Simulation summary

- Rh5Mg2Si2As (No. 127): DFT-r2SCAN unit cell volume (Z = 2) 293.8 Å³